Calculated properties

Mg2ScAl (P4/mmm)
functional: r2SCAN+SOC
unit-cell volume (4 atoms): 82.10 Å³

IrB (Immm)
functional: PET-MAD-S 1.6 (machine-learned potential)
unit cell volume: 88.19 Å³
number of atoms in the cell: 8

Na8SO3 (Pm-3m)
functional: r2SCAN+rVV10
unit cell volume: 190.1 Å³
number of atoms in the cell: 12

V2Al2Zn (P-1)
functional: DFT (PBEsol)
volume of the unit cell (Z = 1): 70.24 Å³

PtHfTeSe6 (P2/m)
functional: r2SCAN+rVV10
volume of the conventional unit cell (18 atoms): 441.7 Å³

GaAl5P5Sb (P3m1)
functional: PET-OMat-S (machine-learned potential)
volume of the conventional unit cell: 266.3 Å³
number of formula units Z: 1

CaNi2P2 (I4/mmm)
functional: DFT (r2SCAN)
volume of the unit cell (Z = 2): 140.9 Å³

Pr3HfAs2F7 (P63/mmc)
functional: DFT (r2SCAN)
volume of the unit cell: 416.3 Å³
number of formula units Z: 2
volume per atom: 16.01 Å³